Simulation summary

## Ga2SSeTe in Cc
r2SCAN and r2SCAN+rVV10 results
remark: signs depend on the cell's orientation
r33^el: 2.77 pm/V
r13^el: -1.17 pm/V
r11^el: 0.87 pm/V
r23^el: -1.40 pm/V
r51^el: -1.08 pm/V
r42^el: -1.31 pm/V

## Ca4SbPO in I4mm
DFT-r2SCAN results
remark: signs depend on the cell's orientation
r13^el: 0.14 pm/V
r33^el: -0.42 pm/V
r51^el: 0.15 pm/V

## Ba2O5Sc2 in Ima2
DFT-r2SCAN results
remark: signs depend on the cell's orientation
r33^el: -0.77 pm/V
r13^el: 0.54 pm/V
r51^el: 0.55 pm/V
r42^el: 0.48 pm/V
r23^el: 0.48 pm/V

## Hf2(PO4)2(SO4) in Cc
DFT-r2SCAN results
remark: signs depend on the cell's orientation
r11^el: 0.13 pm/V
r62^el: 0.05 pm/V
r23^el: -0.23 pm/V
r51^el: 0.22 pm/V
r53^el: -0.10 pm/V
r13^el: 0.21 pm/V